Formula  Symmetry  System  measured  Functional  Remark  Result
Ca2PtGe3  Cm  -  -  r2SCAN meta-GGA  -  unscreened plasma energy of free electrons 2.97 eV; least unscreened plasma energy over polarisations 2.07 eV; lowest plasmon 14.71 eV; sunlight absorbed by an opaque piece 46 %; daylight through a 10 nm film 20 %; width of hyperbolic range 0.00 eV
HfO2 (001) (Pbca) on a Lu2O3 (100) substrate  -  -  -  r²SCAN+rVV10  -  work of separation 2.19 J/m²; shortest distance across 2.04 Å; interface dipole 0.46 eV
KxNa1−xNbO3 (x = 0.5)/PbTixGe1−xO3 (x = 0.75), coherently strained to (001)-oriented PbTi0.75Ge0.25O3  -  -  -  a dielectric-dependent hybrid with spin–orbit coupling  this method failed a lab check: barrier for electrons  electron barrier from the first layer into the second 0.422 eV
ZnAl2Se4  I-4  (100) surface  -  r2SCAN meta-GGA  -  surface ionization energy 6.11 eV
orthorhombic Ni5PdGe3  Amm2  -  -  HSE06 hybrid DFT  doubtful: it relaxed to a cell whose proportions differ from the given one's by over 8%  energy of formation -0.40 eV per atom
Mg2Al2Se4S  P-3m1  -  -  r²SCAN+rVV10  -  rms displacement at 298 K (Mg, c) 0.118 Å; rms displacement at 298 K (Mg, perpendicular to c) 0.114 Å; rms displacement at 298 K (Al, c) 0.107 Å; rms displacement at 298 K (Al, perpendicular to c) 0.100 Å; rms displacement at 298 K (Se, c) 0.106 Å; rms displacement at 298 K (Se, perpendicular to c) 0.103 Å
monoclinic Na2BeGeO4  P2_1/c  -  -  r²SCAN shifted to the HSE06 gap  -  onset of direct absorption at 1 per μm 5.79 eV; calculated onset above band gap 0.05 eV; onset of direct absorption at 10 per μm 6.54 eV; direct absorption at 589 nm 0.00 per μm; efficiency of an ideal solar cell 0.5 μm thick by direct absorption 0.0 %
rhombohedral NaPb2GaI6  R3  -  -  r²SCAN+rVV10  -  calculated least direct gap 2.40 eV; calculated band gap with spin-orbit coupling 1.19 eV
dolomite CaMg(CO3)2  R-3  La on Ca's site, in the growth that favours it most  -  r²SCAN with HSE06 band edges  -  formation energy with Fermi level at valence band top (charge +1) -2.90 eV; formation energy with Fermi level at valence band top (charge 0) 2.66 eV; formation energy with Fermi level at valence band top (charge -1) 8.27 eV
orthorhombic Rh2VSi  Cmcm  -  -  r2SCAN meta-GGA  -  field gradient Vzz (Rh) -2.14 ×10²¹ V/m²; field gradient's asymmetry (Rh) 1; field gradient Vzz (V) 1.38 ×10²¹ V/m²; field gradient's asymmetry (V) 0.40; quadrupole coupling size (V) 1.74 MHz; highest NQR line (V) 0.367 MHz
monoclinic Ba6Sb2AsBr3  C2/m  -  -  r²SCAN+rVV10  -  field gradient Vzz (Sb) 5.47 ×10²¹ V/m²; field gradient's asymmetry (Sb) 0.02; quadrupole coupling size (Sb) 71.9 MHz; highest NQR line (Sb) 21.6 MHz; field gradient Vzz (As) 3.32 ×10²¹ V/m²; field gradient's asymmetry (As) 0.05
hexagonal KHgSb  P6_3/mmc  -  -  r²SCAN+rVV10  -  shear modulus 17 GPa; Young's modulus 41 GPa
CrF2  Pbcn  -  CrF2 (monoclinic, P21/c): density = 3.79 g/cm³  r²SCAN+U  -  density 3.90 g/cm³; energy above competing phases 19 meV/atom
triclinic C18H14F4N2O2  P-1  -  -  r²SCAN with spin–orbit coupling  -  valence spin splitting 0.00 meV; valence spin splitting coefficient α 0.00 eV Å; conduction spin splitting 0.00 meV; conduction spin splitting coefficient α 0.00 eV Å
triclinic Mg2(SO3)(SO4)  P-1  -  -  HSE06 hybrid DFT  -  calculated band gap 6.61 eV
orthorhombic K3Al2(PO4)3  Pna2_1  -  -  r2SCAN meta-GGA  -  mean Bader basin volume (K) 20.6 Å³; mean Bader basin volume (Al) 3.5 Å³; mean Bader basin volume (P) 2.8 Å³; mean Bader basin volume (O) 18.5 Å³
BaRh2(P2O7)2  P-1  -  -  r2SCAN meta-GGA  -  elastic constant (C44) 38.0 GPa; elastic constant (C55) 33.9 GPa; elastic constant (C66) 50.8 GPa; elastic constant (C14) -0.7 GPa; elastic constant (C15) 2.1 GPa; elastic constant (C16) 9.5 GPa
tetragonal Sr4Al6MoO16  I-4m2  hole transport  -  HSE06 with spin–orbit coupling  -  Seebeck coefficient at 600 K (doping 1e+18 per cm³) 659 μV/K; Seebeck coefficient at 600 K (doping 1e+19 per cm³) 461 μV/K; Seebeck coefficient at 600 K (doping 1e+20 per cm³) 266 μV/K; Seebeck coefficient at 600 K (doping 1e+21 per cm³) 93 μV/K
tetragonal MgMn4Pd15  P4/mmm  -  -  r2SCAN meta-GGA  -  mean Bader charge (Mg) 1.62 e; mean Bader charge (Mn) 0.98 e; mean Bader charge (Pd) -0.37 e
monoclinic ScSeS  C2/m  evaluated at temperature T = 600 K  -  r2SCAN meta-GGA  -  lattice thermal conductivity 3.2 W/(m K); isotopically pure lattice thermal conductivity 3.2 W/(m K); lattice thermal conductivity in 100 nm grains 2.6 W/(m K); lattice thermal diffusivity 1.8 mm²/s; isochoric heat capacity 1.79 MJ/(m³ K); heat capacity weighted anharmonic linewidth percent of frequency 3.6
tetragonal RbPbI2F  P4/mmm  -  -  r²SCAN+rVV10  -  mean electron mass 0.23 electron masses
monoclinic LaPtCuSn2  P2_1/m  -  -  r2SCAN meta-GGA  -  density 9.52 g/cm³; energy above competing phases 1 meV/atom; cohesive energy 4.77 eV/atom; states at Fermi level 0.42 per eV per atom
monoclinic NaCaPS4  P2_1/m  -  -  r²SCAN with spin–orbit coupling  -  valence spin splitting 0.00 meV; valence spin splitting coefficient α 0.00 eV Å; conduction spin splitting 0.00 meV; conduction spin splitting coefficient α 0.00 eV Å
monoclinic C5H4NO3PSn  P2_1/c  -  -  r²SCAN with spin–orbit coupling  -  r2SCAN gap with the coupling 3.07 eV
CaMg2BiAs  P3m1  -  -  r²SCAN+rVV10  -  hole mass (in the ab plane) 0.35 m_e; hole mass (along c) 1.1 m_e
tetragonal TiIr4Zn2In  P4/mmm  -  -  r2SCAN meta-GGA  -  bulk modulus 229 GPa
amorphous B46H27N27 (density 2.363 g/cm³)  -  -  -  r²SCAN+rVV10  a learned potential made the glass; the glass is under strong stress  mean Born charge (B) 1.28 e; mean Born charge (H) -0.06 e; mean Born charge (N) -2.11 e
hexagonal Ba3LaTc2O9  P6_3/mmc  -  -  r2SCAN meta-GGA  -  quadrupole coupling size (Tc) 7.53 MHz; highest NQR line (Tc) 1.25 MHz
LiAg3Ru2O6  C2/m  -  -  r2SCAN meta-GGA  -  vibrational free energy (50 K) 59 meV/atom; vibrational free energy (100 K) 57 meV/atom; vibrational free energy (200 K) 46 meV/atom; vibrational free energy (298 K) 26 meV/atom; vibrational free energy (600 K) -70 meV/atom; vibrational free energy (1000 K) -254 meV/atom
rhombohedral V3Mo3Si2  R32  superlattice period 1 + 1  -  r2SCAN meta-GGA  -  energy of formation -0.52 eV per atom
rhombohedral In7P2AsSb4  R3m  -  -  r2SCAN meta-GGA  -  density 5.380 g/cm³; mean distance to the nearest neighbour 2.678 Å; lattice constant a 4.462 Å; lattice constant c 76.66 Å; mean distance from the In site to its 4 nearest neighbours 2.737 Å
monoclinic Na3RuBr7  Cm  -  -  r²SCAN+rVV10  -  mean Bader basin volume (Na) 10.0 Å³; mean Bader basin volume (Ru) 14.1 Å³; mean Bader basin volume (Br) 38.8 Å³